Calculated properties

r2SCAN gives Hf2ZnSb [P21/m] a Sb quadrupolar coupling constant CQ (absolute value) of 62.2 MHz and a highest nuclear quadrupole resonance frequency of antimony of 16.9 MHz.
r2SCAN predicts that ordered Hf0.5Zr0.5O2 [P21] has a Zr quadrupolar coupling constant CQ (absolute value) of 17.4 MHz and a highest nuclear quadrupole resonance frequency of zirconium of 4.65 MHz.
r2SCAN+rVV10 gives KPuGeSe4 [P21] a Ge quadrupolar coupling constant CQ (absolute value) of 8.32 MHz and a highest nuclear quadrupole resonance frequency of germanium of 1.32 MHz.
r2SCAN+rVV10 predicts that Ba3GdScS6 [R-3c] has a Gd quadrupolar coupling constant CQ (absolute value) of 587 MHz, a highest nuclear quadrupole resonance frequency of gadolinium of 294 MHz, an EFG Vzz (Sc) of -0.93 ×10²¹ V/m², a ηQ(Sc) of 0.00, a Sc quadrupolar coupling constant CQ (absolute value) of 4.94 MHz and a highest nuclear quadrupole resonance frequency of scandium of 1.06 MHz.
r2SCAN+rVV10 gives InGaTe3 [P21/c] a Ga quadrupolar coupling constant CQ (absolute value) of 10.9 MHz and a highest nuclear quadrupole resonance frequency of gallium of 5.67 MHz.
r2SCAN predicts that SrY2InO [P4/mmm] has an O quadrupolar coupling constant CQ (absolute value) of 1.03 MHz and a highest nuclear quadrupole resonance frequency of oxygen of 0.308 MHz.
r2SCAN+rVV10 predicts that CsRbK2OCl2 [I4mm] has a Rb quadrupolar coupling constant CQ (absolute value) of 31.9 MHz, a highest nuclear quadrupole resonance frequency of rubidium of 15.9 MHz, an EFG Vzz (K) of -9.51 ×10²¹ V/m², a ηQ(K) of 0.16, a K quadrupolar coupling constant CQ (absolute value) of 13.9 MHz and a highest nuclear quadrupole resonance frequency of potassium of 6.96 MHz.
r2SCAN+U gives Mg3Ni3PdO8 [R-3m] a Ni quadrupolar coupling constant CQ (absolute value) of 2.39 MHz and a highest nuclear quadrupole resonance frequency of nickel of 1.20 MHz.
r2SCAN predicts that Sr2Ag4Ga3Al [P-4m2] has an Al quadrupolar coupling constant CQ (absolute value) of 5.42 MHz and a highest nuclear quadrupole resonance frequency of aluminum of 1.63 MHz.
r2SCAN+rVV10 gives Ba2BeP2 [Ibam] a Be quadrupolar coupling constant CQ (absolute value) of 0.0067 MHz, a highest nuclear quadrupole resonance frequency of beryllium of 0.0034 MHz, an EFG Vzz (P) of -1.91 ×10²¹ V/m² and a ηQ(P) of 0.58.
r2SCAN+rVV10 predicts that C7H8CuIN2O2 [P-1] has an I quadrupolar coupling constant CQ (absolute value) of 437 MHz and a highest nuclear quadrupole resonance frequency of iodine of 126 MHz.
r2SCAN predicts that TiNi4Ge [C2/m] has a Ge quadrupolar coupling constant CQ (absolute value) of 28.0 MHz and a highest nuclear quadrupole resonance frequency of germanium of 4.65 MHz.
r2SCAN gives TiTaCAs [P63mc] an As quadrupolar coupling constant CQ (absolute value) of 33.2 MHz and a highest nuclear quadrupole resonance frequency of arsenic of 16.6 MHz.
r2SCAN predicts that TiNi2Ir [P4/mmm] has a Ni quadrupolar coupling constant CQ (absolute value) of 7.84 MHz and a highest nuclear quadrupole resonance frequency of nickel of 4.44 MHz.
r2SCAN predicts that Y4MnOSe6 [P63mc] has an O quadrupolar coupling constant CQ (absolute value) of 0.475 MHz and a highest nuclear quadrupole resonance frequency of oxygen of 0.142 MHz.
r2SCAN predicts that CaMgPd2Ga2 [P-3m1] has a Mg quadrupolar coupling constant CQ (absolute value) of 4.92 MHz, a highest nuclear quadrupole resonance frequency of magnesium of 1.47 MHz, an EFG Vzz (Pd) of 3.15 ×10²¹ V/m², a ηQ(Pd) of 0.00, a Pd quadrupolar coupling constant CQ (absolute value) of 50.3 MHz and a highest nuclear quadrupole resonance frequency of palladium of 15.1 MHz.